Computed values

LuAsO4 (I41/a) | a calculation of effective masses (r²SCAN on PBE0's structure, without spin-orbit coupling) | splitting between the spin-up and spin-down valence band maxima 0.00 eV
CuGa<sub>4</sub>As<sub>3</sub>S<sub>2</sub> (I-4m2, #119) | a calculation of effective masses (r²SCAN on HSE06's structure, without spin-orbit coupling) | splitting between the spin-up and spin-down valence band maxima 0.00 eV | mean m* of the heavier charge carrier (r²SCAN) 0.86 m₀